Simulation summary

When Ba4LaO5 (I4) is calculated with isotropic Eliashberg theory in r2SCAN, the r2SCAN-based isotropic Migdal–Eliashberg critical temperature corrected for spin-orbit interaction where applicable is 0.0 K.
We ran isotropic Eliashberg theory in r2SCAN on cubic Laves phase lanthanum dialuminide (Fd-3m, no. 227) and found that its r2SCAN-based isotropic Migdal–Eliashberg critical temperature corrected for spin-orbit interaction where applicable is 3.1 K.
When ScAsS (P3m1, no. 156) (spin-orbit: if heavy) is calculated with isotropic Eliashberg theory in r2SCAN, the r2SCAN-based isotropic Migdal–Eliashberg critical temperature corrected for spin-orbit interaction where applicable is 0.2 K.
We ran isotropic Eliashberg theory in r2SCAN on YZr3Al8 (P3m1, no. 156) (spin-orbit: if heavy) and found that its r2SCAN-based isotropic Migdal–Eliashberg critical temperature corrected for spin-orbit interaction where applicable is 0.0 K.